## tetragonal TiV$_2$Au (P4$_2$/mmc)
r²SCAN results
volume of the conventional unit cell: 122.2 Å³
number of atoms in the cell: 8
volume per atom: 15.27 Å³